Computed values

- HfO2 (C2/m): HSE06 conventional cell volume 257.6 Å³, number of formula units Z 6
- Heusler Co<sub>2</sub>MnGa (Fm-3m): r2SCAN unit cell volume (Z = 4) 182.9 Å³